{"formula": "AuBa2O6Y", "sg": "Fm-3m", "case": "neutral Y-on-Au antisite defect, 40-atom host supercell", "xc": "DFT (LDA)", "calculated gap between filled and empty levels [eV]": 0.000}
{"formula": "OP2Yb4", "sg": "I4/mmm", "xc": "DFT-PBEsol", "elastic constant C13 [GPa]": 32.00, "elastic constant C33 [GPa]": 155.2, "elastic constant C44 [GPa]": 42.60, "median energy of the optical transitions [eV]": 3.876, "Poisson's ratio (Hill average)": 0.216, "longitudinal speed of sound in a polycrystal [km/s]": 4.046}
{"formula": "Fe5Nb(PO4)6", "sg": "P1", "xc": "r2SCAN+U", "nearest neighbours (P–O) [Å]": 1.50, "nearest neighbours (Fe–O) [Å]": 1.91, "nearest neighbours (Nb–O) [Å]": 1.91}
{"formula": "Ba4Cr2S9U", "sg": "P321", "xc": "DFT-HSE06", "calculated band gap [eV]": 2.16}
{"formula": "amorphous As38Ge26Se36", "xc": "r2SCAN+rVV10", "remark": "a learned potential made the glass; this method failed its lab check; its conductivities tend to be low", "Allen-Feldman thermal conductivity at 300 K [W/(m K)]": 0.168, "thermal diffusivity at 300 K [mm²/s]": 0.118}
{"formula": "Ca3Fe2O9Ru", "sg": "P4/mmm", "xc": "SevenNet-0 (machine-learned potential)", "shear modulus (Hill average) [GPa]": 41.35, "Young's modulus (Hill average) [GPa]": 112.5, "elastic constant C11 [GPa]": 228.2, "elastic constant C12 [GPa]": 111.1, "elastic constant C13 [GPa]": 93.35, "elastic constant C33 [GPa]": 176.4}
{"formula": "ordered HgS0.25Se0.25Te0.5", "sg": "I-42m", "case": "uniaxial strain ε = +2.4% along [110]", "xc": "DFT-r2SCAN", "lattice constant a [Å]": 6.410, "lattice constant c [Å]": 12.34, "density [g/cm³]": 7.654, "mean distance to the nearest neighbour [Å]": 2.676, "shortest distance from Hg to its first shell of neighbours [Å]": 2.609, "longest distance from Hg to its first shell of neighbours [Å]": 2.822}
{"formula": "In5P4Sb", "sg": "I-4m2", "case": "-1% biaxial strain in the (001) plane", "xc": "PET-OMAD-S (machine-learned potential)", "remark": "without LO-TO splitting", "highest zone-center phonon frequency [cm-1]": 319}
{"formula": "Br6NiSr2", "sg": "P2_1/c", "xc": "r2SCAN+U+rVV10", "electrons per atom (filled shells, Ni 3d)": 8.3, "band centre from the valence band top (filled shells, Ni 3d) [eV]": -3.27, "electrons per atom (filled shells, Br 4p)": 5.7, "band centre from the valence band top (filled shells, Br 4p) [eV]": -1.58}
{"formula": "baddeleyite-type HfO2", "case": "complex of the Hf vacancy and the O vacancy", "xc": "DFT-HSE06", "remark": "the host may rearrange around v_Hf–v_O(+1); the host may rearrange around v_Hf–v_O(0)", "transition level above valence band (+1/0) [eV]": 1.43, "transition level below conduction band (+1/0) [eV]": 4.26}
{"formula": "(010)-oriented B3Ir4Zn surface", "sg": "Pmmm", "case": "top layer Ir2B, then Ir2ZnB2", "xc": "DFT-r2SCAN", "work function [eV]": 4.84}
{"formula": "Cu3Si", "sg": "I4/mmm", "experiment": "Cu3Si (phase not stated): resistivity = 53 μΩ cm (film, 293 K)", "xc": "DFT-PBEsol", "phonon-limited resistivity at 300 K [μΩ cm]": 5.8}
{"formula": "low quartz (O2Si)", "case": "complex of S at the O position and Zr at the Si position", "xc": "DFT-HSE06", "remark": "some electrons of S_O–Zr_Si(-2) may be the host's own", "net spin moment (charge -2) [μB]": 0}
{"formula": "TaTiCo2Pt2Al2", "sg": "Pmm2", "case": "1 + 1 superlattice", "xc": "DFT-r2SCAN", "mean distance from Ta to its 12 nearest neighbours [Å]": 2.734}
{"formula": "(011)-oriented C8H40N4O16P4 surface", "sg": "P2_1/c", "case": "top layer H (out of 4 H), then CH2 (out of CH3O2), H (out of HN), half a plane of H, H, C, N (out of HN), HO2 (out of CH3O2), 2 H, H, 3 H (out of 4 H) and CO", "xc": "r2SCAN+rVV10", "surface energy [J/m2]": 0.21}
{"formula": "CrNa2Se4V", "sg": "P2/m", "xc": "DFT-r2SCAN", "energy above hull [meV/atom]": 1, "cohesive energy [eV/atom]": 3.68, "density [g/cm³]": 4.63}
{"formula": "C10H6Cl2N2S2", "sg": "P-1", "case": "at a pressure of 4 GPa", "xc": "r2SCAN+D3(BJ)", "lowest optical phonon at the zone centre (negative if imaginary) [cm⁻¹]": 76.31}
{"formula": "LuAgI4", "sg": "P2/c", "case": "(100) surface", "xc": "DFT-r2SCAN", "surface ionization energy [eV]": 6.60}
{"formula": "O6PbSrTi2", "sg": "I4mm", "experiment": "Pb0.5Sr0.5TiO3 (alloy): optical gap = 3.55 eV (film)", "xc": "DFT-HSE06", "calculated least direct gap [eV]": 3.57, "calculated band gap with spin-orbit coupling [eV]": 3.17}
{"formula": "AuIn3N4Sr4", "sg": "I4mm", "case": "(001) biaxial strain, ε = +1.5%", "xc": "DFT-r2SCAN", "strain normal to the (001) plane [%]": -0.758}
{"formula": "Y4Zr2In3N3", "sg": "C2/c", "xc": "DFT-r2SCAN", "electrons per atom (filled shells, Y 4d)": 1.8, "band centre from the Fermi level (filled shells, Y 4d) [eV]": -2.30, "electrons per atom (filled shells, Zr 4d)": 2.6, "band centre from the Fermi level (filled shells, Zr 4d) [eV]": -2.36, "electrons per atom (filled shells, In 5s)": 1.2, "band centre from the Fermi level (filled shells, In 5s) [eV]": -5.25}
{"formula": "Ti2Pd2AlSb", "sg": "I-42d", "case": "Se on Sb's site, in the growth that favours it most", "xc": "r2SCAN with HSE06 band edges", "remark": "further charges may be stable", "formation energy with Fermi level at valence band top (charge +1) [eV]": 1.13, "formation energy with Fermi level at valence band top (charge 0) [eV]": 1.98}
{"formula": "Hf5Ta2", "sg": "I4/mmm", "xc": "LAK", "density of states within about 0.2 eV of the Fermi level [states/eV per atom]": 1.316}
{"formula": "BaCuAgSb2", "sg": "P4/nmm", "case": "121Sb Mössbauer spectrum", "xc": "r2SCAN+rVV10", "mean isomer shift against InSb [mm/s]": 0.04}
{"formula": "NaO2RbZn", "sg": "C2/c", "xc": "DFT-PBEsol", "transverse speed of sound in a polycrystal [km/s]": 1.845, "elastic Debye temperature [K]": 248.2}
{"formula": "(100)-oriented BrCl6Cs2Cu surface", "sg": "I4/mmm", "case": "15.0 Å slab", "xc": "DFT-PBEsol", "surface electron affinity [eV]": 5.92}
{"formula": "cubic Mo3Ge (100)/orthorhombic PdSi (101)", "xc": "r2SCAN+rVV10", "work of separation [J/m²]": 3.52, "shortest distance across [Å]": 2.47, "contact potential [eV]": -0.84}
{"formula": "(110)-oriented beta-MgPd3 surface", "sg": "Pm-3m", "case": "top layer half a plane of Pd, then MgPd", "xc": "DFT-r2SCAN", "work function [eV]": 4.47}
{"formula": "GeScZr", "sg": "P4/nmm", "xc": "DFT-r2SCAN", "shear modulus [GPa]": 49.8, "Young's modulus [GPa]": 127, "Poisson ratio": 0.28, "density [g/cm³]": 5.54, "hydrostatic bulk modulus [GPa]": 94.2, "universal anisotropy index": 0.61}
{"formula": "GaAl3N2As2", "sg": "Cmm2", "xc": "DFT-HSE06", "lowest optical phonon at the zone centre (negative if imaginary) [cm⁻¹]": 118.3}
{"formula": "AsP", "sg": "C2/m", "xc": "r2SCAN+rVV10", "shear modulus [GPa]": 22.4, "Young's modulus [GPa]": 52.9, "Poisson ratio": 0.18, "density [g/cm³]": 3.74, "hydrostatic bulk modulus [GPa]": 10.9, "universal anisotropy index": 11}
{"formula": "Cl4CsMnNa", "sg": "P2_1/m", "xc": "r2SCAN+U+rVV10", "field gradient Vzz (Cs) [×10²¹ V/m²]": -5.45, "field gradient's asymmetry (Cs)": 0.40, "quadrupole coupling size (Cs) [MHz]": 0.452, "highest NQR line (Cs) [MHz]": 0.095, "field gradient Vzz (Na) [×10²¹ V/m²]": -0.70, "field gradient's asymmetry (Na)": 0.44}